{"formula": "Cd2Zn3Hg3S6Se2", "sg": "P1, No. 1", "xc": "PBEsol", "volume of the unit cell [Å³]": 377.7, "number of atoms in the cell": 16}
{"formula": "Sr3CaTi4O12", "sg": "Pm, No. 6", "xc": "HSE06", "unit cell volume [Å³]": 234.2, "number of formula units Z": 1}